First-principles data

With HSE06 hybrid DFT, we obtain for a zinc substitutional on boron in monoclinic Ga2BP3 (Cm, no. 8) (site fraction 1/6) a calculated max. energy gap near E_F of 1.641 eV and a calculated energy separation between the highest filled and lowest empty states of 0.000 eV.
With r2SCAN+U, we obtain for YbTiF6 (P-1) a volume per atom of 16.4 Å3/atom.